Calculated properties

## Hf-Co-Ni compound Hf2CoNi6 (C2/m, monoclinic)
r²SCAN results
calculated band gap E_g: 0.00 eV